First-principles data

La3O4Se3Sr [Amm2] by r²SCAN (remark: has imaginary modes; without LO-TO splitting) → top optical phonon 516 cm⁻¹
Ca5O14Te3 [Cmce] by r²SCAN (remark: without LO-TO splitting) → top optical phonon 831 cm⁻¹
Cu2Pd5Sb [I4/mmm] by SevenNet-0 (machine-learned potential) (remark: doubtful: it relaxed to a cell whose proportions differ from the given one's by over 8%; without LO-TO splitting) → top optical phonon 187 cm⁻¹
CGaOY [P63mc] by HSE (remark: without LO-TO splitting) → top optical phonon 669 cm⁻¹